Simulation summary

With DFT (r2SCAN), we obtain for a self-trapped electron polaron in Mg2SeO3F2 in Pnma, no. 62 an energy gain upon self-trapping of 1.47 eV, a trap level below the conduction band edge of 3.59 eV, a strain energy of the distorted lattice of 2.12 eV and a migration barrier of 0.55 eV.

Calculations on Ni4RhTa in F-43m, no. 216 with hybrid DFT (HSE06) yield a DOS near EF (about ±0.4 eV) of 0.611 states/eV per atom, an arithmetic mean of the Voigt and Reuss shear moduli of 112.3 GPa, a modulus of elasticity (Hill average) of 294.1 GPa, a stiffness matrix element C11 of 409.1 GPa, a stiffness matrix element C12 of 180.9 GPa and a stiffness matrix element C44 of 111.2 GPa.

With r2SCAN+rVV10, we obtain for PmNdTl2Se4 in P2/m, no. 10 an electron effective mass along b of 0.56 mₑ, an electron m* (∥ a) of 0.56 mₑ and an effective electron mass along c* of 4.5 mₑ.

With PBEsol+DMFT at 600 K with a fixed double counting, paramagnetic, we obtain for eta-Cr3Nb3C a DMFT gap in the paramagnetic phase of 0.0 eV, a DMFT mass enhancement 1/Z of 1.20, a linear specific-heat coefficient γ (DMFT, per f.u.) of 4.6 mJ/(mol K²), a maximum root-mean-square z component of the instantaneous local moment in DMFT of 2.06 μ_B and a DMFT long-time local moment along one axis in the paramagnetic state, maximum over sites of 0.20 μ_B.

With DFT (r2SCAN), we obtain for GaBe2CuSe4 in I-42m, no. 121 (for T = 600 K) an ω at 50% κph accumulation of 49 cm-1 and an ω at 90% κph accumulation of 132 cm-1.

Calculations on FeLiBr2I2 in C2, no. 5 (under biaxial strain of +0.75% in the (001) plane) with vdW-DF2 yield a direction-averaged hole mass mh (harmonic mean) of 2.538 mₑ and a maximum local spin moment of 3.535 μ_B.

Calculations on Zn4AuPt in C2/m, no. 12 with DFT (r2SCAN) yield a DOS(EF) (with SOC) of 0.30 per eV per atom.

With r2SCAN+rVV10, we obtain for C11H19N3O6 in P-1 a convex hull distance ΔE_hull of 133 meV atom⁻¹, a cohesive energy Ec of 4.58 eV atom⁻¹ and a calculated density of 1.50 g/cc.

With DFT (r2SCAN), we obtain for MgAlF5·2H2O in Imma a u_rms(F) along a at 298 K of 0.089 Å, a F rms displacement from equilibrium along b, ⟨u_b²⟩^(1/2), at 298 K of 0.102 Å and a u_rms of F along c at 298 K of 0.108 Å.

With DFT (r2SCAN), we obtain for SrScO(BO3) in Pnma (at 300 K) a median group velocity of heat-carrying phonons along the direction of highest thermal conductivity of 2.6 km s⁻¹ and a κ-weighted median phonon lifetime for transport along the most conductive direction of 6.1 ps.

Calculations on TlAuI6 in P-1 with r2SCAN+rVV10 shifted to the HSE06 gap yield a computed absorption onset energy minus bandgap of 0.39 eV, a direct absorption onset at α = 10 μm⁻¹ of 1.72 eV, a direct optical absorption coefficient α at λ = 589 nm of 20 per μm and an ideal PCE at 0.5 μm absorber thickness (direct transitions only) of 22.4 %.

With DFT (r2SCAN), we obtain for Ga2Ta4CN in P-3m1, no. 164 a plasma energy of 4.11 eV, a Fermi velocity vF (rms) of 5.66 ×10⁵ m/s, a product of resistivity and mean free path of 17.5 ×10⁻¹⁶ Ω m², a smallest intraband plasma frequency of 1.87 eV, a plasma frequency along the direction where it is highest of 4.86 eV and a ρλ product along the best axis of 12.7 ×10⁻¹⁶ Ω m².